crystal & space group & case & functional & remark & net spin magnetisation per cell [μB] & max. atomic spin moment ms [μB] \\
\hline
GaAl2P3 & P3m1 & neutral P-on-Ga antisite, 24-atom cell & DFT (r2SCAN) & doubtful & 0.101 & 0.013 \\